When RhZn3As3 (Pca21, no. 29) is calculated with r²SCAN+rVV10, the volume of the unit cell (Z = 4) is 497.0 Å³. When RbNaPdSb2 (Cmcm, no. 63) is calculated with r²SCAN+rVV10, the volume of the unit cell (20 atoms) is 603.2 Å³. We ran GGA-PBEsol on Ge2Si (I4/mcm) and found that its volume of the unit cell is 208.7 Å³, its number of formula units Z is 4 and its volume per atom is 17.39 Å³. We ran PBE+D3(BJ) on MoPI (P63mc, no. 186) and found that its volume of the unit cell is 119.4 Å³ and its number of atoms in the cell is 6. We ran r²SCAN+rVV10 on Pb2TiO4 (P42/mbc) and found that its volume of the unit cell (28 atoms) is 446.3 Å³. We ran PBE+D3(BJ) on BiSbSe2Te (P2/m, no. 10) and found that its volume of the unit cell is 289.8 Å³ and its number of atoms in the cell is 10. When Cu2Se3 (R-3m) is calculated with r²SCAN+rVV10, the volume of the unit cell (hexagonal axes) is 1202 Å³ and the number of atoms in the cell is 60. When Nb8W6O7 (P4/mmm) is calculated with r2SCAN meta-GGA, the volume of the unit cell is 286.2 Å³ and the number of formula units Z is 1. We ran r²SCAN+rVV10 on Hf3S3Se2Te (P3m1) and found that its volume of the unit cell (9 atoms) is 221.4 Å³. We ran r²SCAN+D3(BJ) on CSe2 (carbon diselenide) (P42/mnm, no. 136) and found that its volume of the unit cell is 184.1 Å³ and its number of formula units Z is 2. When skutterudite cobalt triphosphide is calculated with GGA-PBE, the volume of the unit cell is 460.5 Å³ and the number of formula units Z is 8. We ran r2SCAN meta-GGA on Sc5HfC4 (C2/m, no. 12) and found that its volume of the unit cell (Z = 2) is 310.8 Å³.